With PBEsol, we obtain for 3R-CuLaO2 a lowest optical phonon at the zone centre (negative if imaginary) of 112.8 cm⁻¹, a mean lattice thermal conductivity at 300 K of 14.48 W/(m K), a lattice thermal conductivity across the c axis at 300 K of 12.82 W/(m K), a lattice thermal conductivity along the c axis at 300 K of 17.80 W/(m K) and a mean lattice thermal conductivity at 300 K with a single isotope of each element of 14.55 W/(m K).

Calculations on Sn2SrSb2 (space group P-3m1) with PBEsol yield a lowest optical phonon at the zone centre (negative if imaginary) of 35.07 cm⁻¹.

With Stillinger-Weber (force field), we obtain for wurtzite CdS (space group P63mc) (+3% uniaxial strain along [11-20], other dimensions held) a lowest optical phonon at the zone centre (negative if imaginary) of 94.71 cm⁻¹.

Calculations on CsCl-type RuSi (-1.5% axial strain in the [110] direction) with PBE yield a lowest optical phonon at the zone centre (negative if imaginary) of 193.7 cm⁻¹.

With r²SCAN, we obtain for PtRuW2 (space group Pmm2) a lowest optical phonon at the zone centre (negative if imaginary) of 76.49 cm⁻¹.

Calculations on AlCuAg (space group F-43m) with EAM (force field) yield a lowest optical phonon at the zone centre (negative if imaginary) of 171.4 cm⁻¹.

Calculations on Al2RhRu (space group P4/mmm) with MACE-MPA-0 (machine-learned potential) yield a lowest optical phonon at the zone centre (negative if imaginary) of 151.6 cm⁻¹.

With MEAM (force field), we obtain for rocksalt NbC (uniaxially strained by +2.4% along [110], zero transverse strain) a lowest optical phonon at the zone centre (negative if imaginary) of 502.4 cm⁻¹.

With PBEsol, we obtain for TiWCSi (space group Pmm2) a lowest optical phonon at the zone centre (negative if imaginary) of 115.7 cm⁻¹.

Calculations on CuIr (space group P4/mmm) with PBE yield a lowest optical phonon at the zone centre (negative if imaginary) of 157.6 cm⁻¹.

Calculations on W2TiTa (space group P4/mmm) with r²SCAN yield a lowest optical phonon at the zone centre (negative if imaginary) of 114.4 cm⁻¹.

Calculations on AuCuAl2 (space group P3m1) with PET-MAD-S 1.6 (machine-learned potential) yield a lowest optical phonon at the zone centre (negative if imaginary) of 77.65 cm⁻¹.